Calculated properties

Q: What does r2SCAN meta-GGA give for Al<sub>2</sub>GaCu<sub>9</sub> (space group P4/mmm, no. 123)?
A: The energy above hull is 9 meV/atom, the cohesive energy is 3.91 eV/atom, the states at Fermi level is 0.29 per eV per atom, the unenhanced Sommerfeld coefficient is 8.3 mJ/(mol K²) and the density is 7.96 g/cm³.

Q: What does r2SCAN meta-GGA give for Hf3Cu6Ga5 (space group Immm)?
A: The energy above hull is 13 meV/atom, the cohesive energy is 4.38 eV/atom, the states at Fermi level is 0.36 per eV per atom, the unenhanced Sommerfeld coefficient is 11.8 mJ/(mol K²), the density is 10.18 g/cm³ and the formation energy with spin-orbit coupling is -0.335 eV/atom.

Q: What does r2SCAN meta-GGA give for Fe<sub>3</sub>MnB<sub>4</sub> (space group Pmm2, no. 25)?
A: The energy above hull is 2 meV/atom, the cohesive energy is 5.57 eV/atom, the states at Fermi level is 0.42 per eV per atom, the unenhanced Sommerfeld coefficient is 8.00 mJ/(mol K²) and the density is 6.73 g/cm³.

Task: estimate the r2SCAN+rVV10 result for NbHf<sub>3</sub>S<sub>8</sub> (space group R-3m, no. 166).
Answer: energy above hull 52 meV/atom, cohesive energy 5.90 eV/atom, states at Fermi level 0.18 per eV per atom, unenhanced Sommerfeld coefficient 5.2 mJ/(mol K²), density 5.54 g/cm³ and formation energy with spin-orbit coupling -1.607 eV/atom